AgY₂Se in Cmcm, (010) facet / RPA, on RPBE's structures / CO adsorption energy E_ads calculated within the random-phase approximation (RPA): -0.40 eV
GaTaNi₂ in Fm-3m, (110) facet / RPA, on RPBE's structures / CO adsorption energy E_ads calculated within the random-phase approximation (RPA): -2.10 eV